Task: estimate the r2SCAN+rVV10 result for Nb3Te4S2 (#12).
Answer: closest Nb–S contact distance 2.41 angstrom and closest Nb–Te contact distance 2.69 angstrom

Q: What does r²SCAN give for RbTa3O6(SeO3)2 (#164)?
A: The closest Se–O contact distance is 1.72 angstrom, the closest Ta–O contact distance is 1.88 angstrom and the closest Rb–O contact distance is 3.25 angstrom.

Q: What does r²SCAN give for Cu2In2SeS3 (#5)?
A: The electron DOS effective mass is 0.077 m0, the CB effective density of states at 300 K is 5.4e+17 cm⁻³, the gap to the next-higher conduction band is 1.81 eV, the mh is 0.91 m0, the DOS effective mass m*_DOS (holes) is 1.4 m0 and the effective density of states in the valence band at 300 K is 4e+19 cm⁻³.

Q: What does phonons at Γ and the response to a field (r2SCAN) give for kesterite Cu2BeSnSe4?
A: The total (electronic + ionic) dielectric constant passed to AMSET is 13.3 and the effective polar phonon energy is 28 meV.